First-principles data

crystal & method & spin moment at the Mn site [Bohr magnetons] \\
\hline
orthorhombic perovskite NaMnF3 & r²SCAN+U & 4.25 \\